We ran DFT (r2SCAN) on intermetallic CeRh (No. 63) and found that its real part of the relative permittivity at 633 nm is 8.2 and its imaginary part of the relative permittivity at 633 nm is 24.
When a zinc–selenium divacancy (V$_{Zn}$–V$_{Se}$) in zincblende zinc selenide (No. 216) is calculated with hybrid DFT (HSE06), the association energy (E$_{F}$ at midgap, energy cost of separating the pair) is 2.10 eV, the association energy (E$_{F}$ at the CBM, energy cost of separating the pair) is 0.88 eV and the association energy (neutral defects, energy cost of separating the pair) is 3.65 eV.
We ran hybrid DFT (HSE06) on the barium calcium aluminum arsenide Ba$_{2}$CaAl$_{2}$As$_{4}$ (No. 12) and found that its theoretical band gap E$_{g}$ is 0.9 eV.
We ran DFT (PBEsol) on Cu$_{2}$La$_{6}$SiGeSe$_{14}$ (No. 143) (ε_[1$\bar{1}$00] = -3.6%, uniaxial) (remark: without LO-TO splitting) and found that its highest phonon wavenumber at q = 0 (without LO–TO splitting) is 424 cm-1.
We ran DFT (PBEsol) on a copper atom occupying a cobalt lattice site (site 3 of 3) in iron cobalt boride FeCo$_{3}$B$_{4}$ (No. 6) (8.33% Cu substitution) and found that its DOS near E$_{F}$ (about ±0.4 eV) is 0.567 states/eV per atom, its spin polarisation in the vicinity of the Fermi level is -15.59 %, its M$_{tot}$ per cell is 1.669 μ_B and its max. atomic spin moment m$_{s}$ is 0.628 μ_B.
When the rhodium germanide Rh$_{3}$Ge$_{2}$ (No. 63) is calculated with DFT (r2SCAN), the ħω_p is 3.31 eV, the Fermi-surface rms average of v$_{F}$ is 3.29 ×10⁵ m/s, the product of resistivity and mean free path is 16.7 ×10⁻¹⁶ Ω m², the minimum plasma energy ħω_p is 2.35 eV, the ħω_p (max) is 4.46 eV and the figure of merit ρλ along the optimal transport axis is 9.85 ×10⁻¹⁶ Ω m².
We ran r2SCAN with HSE06 band edges on La on Ca's site in clinopyroxene CaZnGe2O6 (C2/c) (in the growth that favours it most) and found that its formation energy at the VBM for charge state +1 is -2.68 eV.
We ran r2SCAN with HSE06 band edges on the fluorine vacancy in cesium gold fluoride CsAu$_{2}$F$_{7}$ (No. 15) (Wyckoff site 8f, x = 0.13, y = 0.03, z = 0.05, optimal growth conditions for forming this defect) and found that its ΔH$_{f}$ (E$_{F}$ = E$_{VBM}$ + E$_{g}$/2) is 0.97 eV.
We ran a learned potential on amorphous Sr$_{0.5}$Si$_{0.42}$Mg$_{0.08}$O$_{x}$ and found that its density ρ is 3.643 g/cm3, its atomic number density ρ$_{0}$ is 66.138 atoms/nm³ and its average cation coordination is 5.514.
We ran DFT (r2SCAN) on ScRhIn (Pnma) and found that its 3d orbital population per Sc atom (occupied states) is 1.7, its mean energy of the filled scandium 3d states measured from the Fermi level is -2.19 eV, its 4d orbital population per Rh atom (occupied states) is 8.5, its mean energy of the filled rhodium 4d states measured from the Fermi level is -2.53 eV, its 5s orbital population per In atom (occupied states) is 1.1 and its mean energy of the filled indium 5s states measured from the Fermi level is -6.22 eV.
When InTaF8 (Fmm2) is calculated with r2SCAN+rVV10, the magnetization M is 0.0 μ_B/atom.
We ran DFT (r2SCAN) on intermetallic Sc$_{5}$Mg$_{2}$Rh$_{2}$Pt (No. 127) and found that its 3d-projected local density of states at the Fermi level per eV per scandium atom is 1.04, its 4d-projected local density of states at the Fermi level per eV per rhodium atom is 0.27 and its 5d-projected local density of states at the Fermi level per eV per platinum atom is 0.23.